Computed values

| crystal | space group | theory | remark | result |
|---|---|---|---|---|
| ordered Mg$_{1.5}$Hg$_{0.5}$Pt$_3$Ga | No. 123 | DFT-r2SCAN | - | unit cell volume (12 atoms) 185.3 Å³ |
| Ga$_2$S$_5$Zn$_2$ | No. 164 | HSE06+D3 | - | unit cell volume (9 atoms) 174.6 Å³ |
| In$_2$Pd$_3$Sn$_3$ | No. 166 | DFT-PBEsol | - | unit cell volume (hexagonal axes, 24 atoms) 478.5 Å³; volume per atom 19.94 Å³ |
| Pd$_2$RuV | No. 123 | PET-OMat-S (machine-learned potential) | - | unit cell volume 56.95 Å³; number of formula units Z 1; volume per atom 14.24 Å³ |
| Cd2P2O7 | P-1 | DFT-r2SCAN | - | unit cell volume 268.4 Å³; number of formula units Z 2; volume per atom 12.20 Å³ |
| rock-salt NTi | No. 225 | DFT-PBE | - | unit cell volume (Z = 4) 77.22 Å³; volume per atom 9.652 Å³ |
| MoN$_2$Zr | No. 166 | MACE-MPA-0 (machine-learned potential) | - | unit cell volume (hexagonal axes) 135.7 Å³; number of atoms in the cell 12 |
| CGaMo$_2$ MAX phase | - | SCAN+rVV10 | - | unit cell volume 104.5 Å³; number of formula units Z 2 |
| CaOPbSr$_2$ | No. 123 | WC | - | unit cell volume (5 atoms) 126.9 Å³ |
| SiGe | P3m1 | vdW-DF3-opt1 | - | unit cell volume 128.4 Å³; number of atoms in the cell 6 |
| CoPbRh$_2$ | No. 139 | DFT (LDA) | - | unit cell volume 116.0 Å³; number of atoms in the cell 8; volume per atom 14.50 Å³ |
| MnTe | P63/mmc | PET-OMat-S (machine-learned potential) | not the ground state | unit cell volume 189.5 Å³; number of formula units Z 4 |
| CsNbO$_3$ | No. 99 | vdW-DF-cx | - | unit cell volume 87.90 Å³; number of atoms in the cell 5 |
| Al$_5$GePd$_3$Ru$_3$ | No. 35 | DFT-r2SCAN | - | unit cell volume (24 atoms) 329.2 Å³; volume per atom 13.72 Å³ |
| AuInS | No. 67 | SevenNet-0 (machine-learned potential) | - | unit cell volume (12 atoms) 362.8 Å³; volume per atom 30.23 Å³ |
| ordered Mg$_{0.5}$Zn$_{0.5}$O | No. 141 | SevenNet-0+D3(BJ) (machine-learned potential) | - | unit cell volume (16 atoms) 154.0 Å³ |
| NbS$_5$Ta | No. 38 | SevenNet-l3i5 (machine-learned potential) | doubtful: it relaxed to a cell whose proportions differ from the given one's by over 8% | unit cell volume 354.8 Å³; number of atoms in the cell 14 |
| zinc-blende CdSe | No. 216 | DFT-PBE | - | unit cell volume (8 atoms) 239.8 Å³ |
| SrCaNBr | P-3m1 | DFT-PBEsol | - | unit cell volume (Z = 2) 173.9 Å³; volume per atom 21.73 Å³ |
| Cl$_3$CuRb | No. 60 | DFT-PBE | - | unit cell volume (Z = 4) 570.2 Å³; volume per atom 28.51 Å³ |
| CdHg$_2$S$_2$Se$_4$Zn$_3$ | No. 1 | DFT (LDA) | - | unit cell volume 282.4 Å³; number of atoms in the cell 12 |
| Mo$_2$RhTi$_8$ | No. 12 | DFT-r2SCAN | - | unit cell volume 355.5 Å³; number of formula units Z 2; volume per atom 16.16 Å³ |
| ordered CdS$_{0.5}$Se$_{0.5}$ | No. 115 | vdW-DF2 | - | unit cell volume (4 atoms) 117.6 Å³ |
| CCr$_2$Ge MAX phase | No. 194 | DFT-PBEsol | - | unit cell volume (Z = 2) 86.80 Å³; volume per atom 10.85 Å³ |
| BaO$_4$Ru | No. 62 | DFT-r2SCAN | - | unit cell volume 397.0 Å³; number of formula units Z 4 |
| FeLaO$_6$PbTi | No. 216 | MACE-MPA-0 (machine-learned potential) | - | unit cell volume (40 atoms) 499.5 Å³ |
| ScGaN2 | P4/mmm | DFT-PBEsol | - | unit cell volume 42.15 Å³; number of formula units Z 1 |
| Ag$_2$Au$_2$La | No. 139 | DFT-PBEsol | - | unit cell volume (Z = 2) 213.2 Å³; volume per atom 21.32 Å³ |
| Br$_3$Cu$_2$Rb | No. 63 | r2SCAN+rVV10 | - | unit cell volume 650.2 Å³; number of formula units Z 4 |
| C$_4$MoNb$_2$W | No. 156 | DFT (LDA) | - | unit cell volume 84.95 Å³; number of formula units Z 1; volume per atom 10.62 Å³ |
| F$_6$LuPbRb | No. 174 | DFT-r2SCAN | - | unit cell volume (Z = 1) 130.6 Å³; volume per atom 14.51 Å³ |
| O$_4$Ti$_2$Y | No. 63 | DFT-r2SCAN | - | unit cell volume 308.0 Å³; number of atoms in the cell 28; volume per atom 11.00 Å³ |